Al₃Cu₂Hf₂PdZr (space group No. 38) / DFT-r2SCAN / energy above the ground-state hull 0.0 meV/atom / cohesive energy 5.15 eV per atom / DOS at EF 0.39 per eV per atom / unrenormalized Sommerfeld coefficient γ0 8.19 mJ/(mol K²) / theoretical density 8.47 g/cm3 / formation enthalpy with spin-orbit coupling -0.590 eV per atom
Hf₂N₆Ti₃Zr (space group No. 12), at 6 gigapascals / PBEsol+DMFT / electronic specific-heat coefficient γ 11.38 mJ/(mol K²)
Sr4ZnTi3O12 (space group Im-3m) / DFT-r2SCAN / energy above the ground-state hull 78 meV/atom / cohesive energy 5.83 eV per atom / DOS at EF 0.33 per eV per atom / unrenormalized Sommerfeld coefficient γ0 15.8 mJ/(mol K²) / theoretical density 5.18 g/cm3
Ba₂MoO₆Sm (space group No. 2) / r2SCAN+U / lattice vibrational entropy at 50 K 28 J/(mol K) / lattice vibrational entropy at 100 K 88 J/(mol K) / lattice vibrational entropy at 200 K 192 J/(mol K) / lattice vibrational entropy at 298 K 270 J/(mol K) / lattice vibrational entropy at 600 K 428 J/(mol K) / lattice vibrational entropy at 1000 K 552 J/(mol K)
Li₂C₂O₂N₈·4H₂O (space group No. 2) / r2SCAN+rVV10 / constant-volume heat capacity at 50 K 47 J/(mol K) / constant-volume heat capacity at 100 K 125 J/(mol K) / constant-volume heat capacity at 200 K 239 J/(mol K) / constant-volume heat capacity at 298 K 317 J/(mol K) / constant-volume heat capacity at 600 K 458 J/(mol K) / constant-volume heat capacity at 1000 K 536 J/(mol K)
IrNiSrZn, (112̄0) surface slab, ~8 Å thick / PBEsol+DMFT / electronic specific-heat coefficient γ 8.940 mJ/(mol K²)
1T-S₂V / r2SCAN+rVV10 / energy above the ground-state hull 27 meV/atom / cohesive energy 4.73 eV per atom / DOS at EF 0.15 per eV per atom / unrenormalized Sommerfeld coefficient γ0 1.08 mJ/(mol K²) / theoretical density 3.62 g/cm3
BeFeO₈Si₂Zn₂ (space group No. 146) / r2SCAN+U, quasi-harmonic to first order, at constant pressure, with the electrons' part, if any / isobaric heat capacity Cp at room temperature from r2SCAN with a Hubbard U correction 234 J/(mol K)
BGeMnO₅ (space group No. 58) / PET-OMat, harmonic, at constant volume, on a structure that the potential relaxed and DFT didn't / MLIP harmonic CV(298 K) 131.2 J/(mol K)
Mg2RuGe (space group P63/mmc) / DFT-r2SCAN / energy above the ground-state hull 46 meV/atom / cohesive energy 3.66 eV per atom / DOS at EF 0.53 per eV per atom / unrenormalized Sommerfeld coefficient γ0 5.00 mJ/(mol K²) / theoretical density 5.29 g/cm3
amorphous Hf-Zr-La-Ti-O (cation ratio Hf:Zr:La:Ti = 31:29:21:19) / r2SCAN+rVV10 (remark: a learned potential made the glass) / vibrational entropy at 300 K 2.45 k_B per atom / vibrational zero-point energy 65.9 meV/atom
Cu₃LiMnTe₄ (space group No. 215) / DFT-r2SCAN / energy above the ground-state hull 58 meV/atom / cohesive energy 3.17 eV per atom / DOS at EF 0.48 per eV per atom / unrenormalized Sommerfeld coefficient γ0 10.17 mJ/(mol K²) / theoretical density 5.68 g/cm3 / formation enthalpy with spin-orbit coupling -0.327 eV per atom
Cr₂Mn, (0001) surface slab, ~12 Å slab cut parallel to {111} of the cubic parent structure, with Mo occupying the outermost Cr sites / PBEsol+DMFT / electronic specific-heat coefficient γ 19.800 mJ/(mol K²)
La2Mg4NiIr (space group Amm2) / DFT-r2SCAN / energy above the ground-state hull 1 meV/atom / cohesive energy 3.66 eV per atom / DOS at EF 0.63 per eV per atom / unrenormalized Sommerfeld coefficient γ0 11.76 mJ/(mol K²) / theoretical density 5.74 g/cm3 / formation enthalpy with spin-orbit coupling -0.347 eV per atom
BiLa₂Mg (space group No. 123) / r2SCAN+rVV10 / energy above the ground-state hull 82 meV/atom / cohesive energy 3.86 eV per atom / DOS at EF 0.22 per eV per atom / unrenormalized Sommerfeld coefficient γ0 2.12 mJ/(mol K²) / theoretical density 6.74 g/cm3 / formation enthalpy with spin-orbit coupling -0.637 eV per atom
B₂Ni₅Sr (space group No. 71) / DFT-r2SCAN / energy above the ground-state hull 79 meV/atom / cohesive energy 4.89 eV per atom / DOS at EF 0.37 per eV per atom / unrenormalized Sommerfeld coefficient γ0 6.96 mJ/(mol K²) / theoretical density 7.13 g/cm3
As₃CoHf₅ (space group No. 62) / DFT-r2SCAN / energy above the ground-state hull 0.0 meV/atom / cohesive energy 5.95 eV per atom / DOS at EF 0.37 per eV per atom / unrenormalized Sommerfeld coefficient γ0 7.83 mJ/(mol K²) / theoretical density 11.82 g/cm3 / formation enthalpy with spin-orbit coupling -0.937 eV per atom
FrKPo₄ (space group No. 123) / r2SCAN+rVV10 / energy above the ground-state hull 46 meV/atom / DOS at EF 0.32 per eV per atom / unrenormalized Sommerfeld coefficient γ0 4.56 mJ/(mol K²) / theoretical density 6.78 g/cm3 / formation enthalpy with spin-orbit coupling -0.567 eV per atom
N₃WY (space group No. 11) / DFT-PBEsol / lowest zone-center optical phonon frequency (negative if imaginary) 75.46 cm^-1 / directionally averaged linear coefficient of thermal expansion (CTE) at room temperature 4.867 ×10⁻⁶ K⁻¹ / Grüneisen constant γ at room temperature 0.650 / heat capacity at constant pressure (300 K) 91.95 J/(mol K) / entropy at 298.15 K 100.40 J/(mol K)
HgCd3Te4 (space group P-43m) / r2SCAN+rVV10 / lattice vibrational entropy at 50 K 96.0 J/(mol K) / lattice vibrational entropy at 100 K 192.8 J/(mol K) / lattice vibrational entropy at 200 K 317.6 J/(mol K) / lattice vibrational entropy at 298 K 394.4 J/(mol K) / lattice vibrational entropy at 600 K 532.0 J/(mol K) / lattice vibrational entropy at 1000 K 633.6 J/(mol K)
Ag₇Ca₂Zn (space group No. 115) / DFT-r2SCAN / energy above the ground-state hull 93 meV/atom / cohesive energy 2.69 eV per atom / DOS at EF 0.39 per eV per atom / unrenormalized Sommerfeld coefficient γ0 9.2 mJ/(mol K²) / theoretical density 7.03 g/cm3
AlO₃Ti (space group No. 148) / PBEsol+DMFT / electronic specific-heat coefficient γ 22.990 mJ/(mol K²)
MnSe₃SnV (space group No. 63) / DFT-r2SCAN / energy above the ground-state hull 156 meV/atom / cohesive energy 3.79 eV per atom / DOS at EF 0.38 per eV per atom / unrenormalized Sommerfeld coefficient γ0 5.28 mJ/(mol K²) / theoretical density 5.52 g/cm3 / formation enthalpy with spin-orbit coupling -0.664 eV per atom
GeMnSc (space group No. 189) / DFT-r2SCAN / constant-volume heat capacity at 50 K 15.3 J/(mol K) / constant-volume heat capacity at 100 K 43.8 J/(mol K) / constant-volume heat capacity at 200 K 64.5 J/(mol K) / constant-volume heat capacity at 298 K 69.9 J/(mol K) / constant-volume heat capacity at 600 K 73.5 J/(mol K) / constant-volume heat capacity at 1000 K 74.4 J/(mol K)
CuLaNiSi₂ (space group No. 129) / PBEsol+DMFT / electronic specific-heat coefficient γ 4.520 mJ/(mol K²)
1T-SiTe2 (space group P-3m1) / r2SCAN+rVV10 / constant-volume heat capacity at 50 K 30.0 J/(mol K) / constant-volume heat capacity at 100 K 52.2 J/(mol K) / constant-volume heat capacity at 200 K 66.9 J/(mol K) / constant-volume heat capacity at 298 K 71.1 J/(mol K) / constant-volume heat capacity at 600 K 73.8 J/(mol K) / constant-volume heat capacity at 1000 K 74.4 J/(mol K)
Ag3SbF12 (space group P-1) / DFT-r2SCAN / lattice vibrational entropy at 50 K 67 J/(mol K) / lattice vibrational entropy at 100 K 170 J/(mol K) / lattice vibrational entropy at 200 K 339 J/(mol K) / lattice vibrational entropy at 298 K 466 J/(mol K) / lattice vibrational entropy at 600 K 720 J/(mol K) / lattice vibrational entropy at 1000 K 918 J/(mol K)
LaMg₄Sc (space group No. 8) / DFT-r2SCAN / energy above the ground-state hull 105 meV/atom / cohesive energy 2.48 eV per atom / DOS at EF 0.67 per eV per atom / unrenormalized Sommerfeld coefficient γ0 9.54 mJ/(mol K²) / theoretical density 3.00 g/cm3
Co₇Nb₆ mu phase / DFT-r2SCAN / constant-volume heat capacity at 50 K 68 J/(mol K) / constant-volume heat capacity at 100 K 190 J/(mol K) / constant-volume heat capacity at 200 K 278 J/(mol K) / constant-volume heat capacity at 298 K 303 J/(mol K) / constant-volume heat capacity at 600 K 318 J/(mol K) / constant-volume heat capacity at 1000 K 322 J/(mol K)
Ni (space group No. 223) / PBEsol+DMFT / electronic specific-heat coefficient γ 21.54 mJ/(mol K²) [experiment: Ni (Fm-3m): Sommerfeld coefficient 7 mJ/(mol K²) (ferromagnetic state, below Curie temperature)]
As₂Sr₂Zn (space group No. 36) / r2SCAN+rVV10 / lattice vibrational entropy at 50 K 25.0 J/(mol K) / lattice vibrational entropy at 100 K 75.0 J/(mol K) / lattice vibrational entropy at 200 K 148.0 J/(mol K) / lattice vibrational entropy at 298 K 195.5 J/(mol K) / lattice vibrational entropy at 600 K 281.0 J/(mol K) / lattice vibrational entropy at 1000 K 344.5 J/(mol K)
In₆LaPt (space group No. 123) / DFT-r2SCAN / energy above the ground-state hull 48 meV/atom / cohesive energy 3.49 eV per atom / DOS at EF 0.29 per eV per atom / unrenormalized Sommerfeld coefficient γ0 5.52 mJ/(mol K²) / theoretical density 8.43 g/cm3 / formation enthalpy with spin-orbit coupling -0.488 eV per atom